We ran r²SCAN+D4 on orthorhombic yttrium fluoride and found that its unit cell volume is 190.4 Å³ and its number of atoms in the cell is 16.
We ran HSE on Be5CN2 in No. 119 and found that its volume of the unit cell is 108.0 Å³, its number of formula units Z is 2 and its volume per atom is 6.750 Å³.
We ran MACE-MPA-0 (machine-learned potential) on MgLaYAl in F-43m and found that its unit cell volume is 431.6 Å³ and its number of formula units Z is 4.
When Ag2CaSiSTe3 in No. 8 is calculated with MACE-MPA-0 (machine-learned potential), the volume of the conventional unit cell (16 atoms) is 486.2 Å³ and the volume per atom is 30.39 Å³.
When rock-salt lithium chloride is calculated with PBEsol, at 300 K with vibrations, on the crystal relaxed again in that, the volume of the unit cell (Z = 4) is 136.2 Å³.
When In3GaV4O16 in C2 is calculated with GGA-PBEsol, the volume of the unit cell is 511.4 Å³ and the number of formula units Z is 2.
When Pd5Co3 in No. 25 is calculated with r²SCAN, the volume of the conventional unit cell is 108.9 Å³ and the number of formula units Z is 1.
We ran r²SCAN on Pt5Ni2Ta in No. 55 and found that its unit cell volume (Z = 2) is 230.9 Å³ and its volume per atom is 14.43 Å³.
When C54 titanium disilicide in No. 70 is calculated with GGA-PBE, the unit cell volume (Z = 8) is 340.0 Å³.
We ran r²SCAN+D4 on CH6F6N3Bi in No. 166 and found that its unit cell volume (hexagonal axes) is 1048 Å³ and its number of formula units Z is 6.
When Zn2CdMgSe4 in No. 121 is calculated with r²SCAN, the volume of the conventional unit cell is 399.2 Å³, the number of formula units Z is 2 and the volume per atom is 24.95 Å³.
We ran GGA-PBEsol on hexagonal close-packed yttrium and found that its unit-cell volume is 62.53 Å³, its number of atoms in the cell is 2 and its volume per atom is 31.26 Å³.